DFT results

Crystal; Space group; Theory; Result
PbHgS2; P3m1; PBEsol+U; "unit-cell volume 118.4 Å³; number of atoms in the cell 4"
cesium rubidium gallium fluoride (CsRb₂GaF₆); No. 2; PET-MAD-S 1.6+D3(BJ) (machine-learned potential); "cell volume 190.7 Å³; number of atoms in the cell 10"